Computed values

We ran HSE06 hybrid DFT on orthorhombic Co2TiZrSi2 (space group Imma, No. 74) and found that its unit cell volume is 333.6 Å³ and its number of formula units Z is 4.
We ran r2SCAN+rVV10 on tetragonal HgAs2 (space group I4_122, No. 98) and found that its cell volume V is 304.0 Å³, its number of formula units Z is 4 and its volume per atom is 25.33 Å³.
We ran PET-OMat-S (machine-learned potential) on orthorhombic HgCd3S3Se (space group Amm2, No. 38) and found that its conventional cell volume is 436.3 Å³ and its number of formula units Z is 2.
We ran DFT (PBE) on tetragonal CuAgTi2 (space group P4mm, No. 99) and found that its volume of the unit cell (4 atoms) is 63.32 Å³.
We ran r2SCAN meta-GGA on orthorhombic NiSc4Sb4 (space group Immm, No. 71) and found that its unit cell volume (36 atoms) is 842.4 Å³.
When orthorhombic PdCo6Fe (space group Pmm2, No. 25) is calculated with EAM (force field), the cell volume V is 93.65 Å³ and the number of atoms in the cell is 8.
When IrCo2Ni2 (space group C2/m) is calculated with PET-OMat-S (machine-learned potential), the cell volume is 116.9 Å³ and the number of atoms in the cell is 10.
We ran mBEEF on rhombohedral BaB2HfO6 (space group R-3, No. 148) and found that its conventional cell volume (hexagonal axes) is 393.5 Å³ and its number of atoms in the cell is 30.
We ran BEEF-vdW on hexagonal nickel carbodiimide (space group P-6m2, No. 187) and found that its unit cell volume (Z = 2) is 81.42 Å³ and its volume per atom is 10.18 Å³.
We ran DFT (PBE) on stumpflite (PtSb) and found that its unit cell volume is 85.60 Å³ and its number of atoms in the cell is 4.
When TiSnPtS6 (space group P3m1) is calculated with HSE06+D3(BJ), the cell volume is 172.1 Å³ and the number of atoms in the cell is 9.
We ran RPBE on orthorhombic Al2Ni (space group Immm, No. 71) and found that its cell volume V (Z = 2) is 81.33 Å³ and its volume per atom is 13.56 Å³.
When tetragonal Cd2Ca2O3S (space group P4/mmm, No. 123) is calculated with MACE-MPA-0 (machine-learned potential), the volume of the unit cell (Z = 1) is 130.5 Å³.
We ran DFT (PBEsol) on rock-salt ScAs (space group Fm-3m) and found that its conventional cell volume is 158.4 Å³ and its number of atoms in the cell is 8.
We ran r2SCAN meta-GGA on rhombohedral In5N3Sb2 (space group R-3m, No. 166) and found that its unit cell volume (hexagonal axes, Z = 3) is 561.0 Å³.
We ran r2SCAN meta-GGA on tetragonal PZT 50/50 (space group I4mm, No. 107) and found that its conventional cell volume (20 atoms) is 271.8 Å³ and its volume per atom is 13.59 Å³.
We ran DFT (PBEsol) on orthorhombic Fe2BaS3 (space group Cmcm, No. 63) and found that its conventional cell volume is 455.5 Å³ and its number of formula units Z is 4.
When monoclinic VCsCl6 (space group C2/m, No. 12) is calculated with vdW-DF-C09 (remark: doubtful: it relaxed to a cell whose proportions differ from the given one's by over 8%), the volume of the conventional unit cell is 422.2 Å³ and the number of atoms in the cell is 16.
When tetragonal Y2SiSe (space group I4_1/amd, No. 141) is calculated with DFT (PBEsol), the volume of the unit cell (16 atoms) is 377.4 Å³.
When tetragonal Pa4Th (space group P4/nmm, No. 129) is calculated with r2SCAN meta-GGA, the cell volume V (20 atoms) is 522.0 Å³.
We ran rVV10 on trigonal Mo2TiSe6 (space group P3m1, No. 156) and found that its conventional cell volume (Z = 1) is 194.9 Å³.
We ran SCAN+rVV10 on NaAlPoTe (space group Ima2) and found that its cell volume V (Z = 4) is 471.3 Å³.
We ran DFT-LDA on Sb2AlP2As (space group Cm) and found that its volume of the unit cell is 630.9 Å³ and its number of formula units Z is 4.
We ran HSEsol on cubic CdMg3S4 (space group P-43m, No. 215) and found that its unit cell volume is 182.9 Å³ and its number of formula units Z is 1.
We ran r2SCAN meta-GGA on rhombohedral Cu15Ni2Sr2 (space group R-3m, No. 166) and found that its volume of the conventional unit cell (hexagonal axes) is 791.7 Å³ and its number of formula units Z is 3.
When NaLiInGaS4 (space group C2) is calculated with DFT (PBEsol), the cell volume V is 372.6 Å³, the number of atoms in the cell is 16 and the volume per atom is 23.29 Å³.
We ran PBEsol, at 300 K with vibrations, on the crystal relaxed again in that on rock salt lithium iodide and found that its unit cell volume is 216.2 Å³ and its number of formula units Z is 4.
When rhombohedral PdNi (space group R-3m, No. 166) is calculated with MEAM (force field), the unit cell volume (hexagonal axes) is 79.11 Å³ and the number of formula units Z is 3.
We ran MS2 on orthorhombic SnGe (space group Fmmm, No. 69) and found that its cell volume V is 361.0 Å³ and its number of formula units Z is 8.
When tetragonal Pt2BaS3 (space group P4_12_12, No. 92) is calculated with r2SCAN meta-GGA, the unit cell volume (Z = 4) is 575.3 Å³.
We ran DFT-LDA on monoclinic Sr2As3P3 (space group Cm, No. 8) and found that its conventional cell volume is 354.1 Å³ and its number of formula units Z is 2.
We ran PET-OMat-S (machine-learned potential) on antiperovskite Sc3InN (space group Pm-3m) and found that its cell volume V (Z = 1) is 89.47 Å³.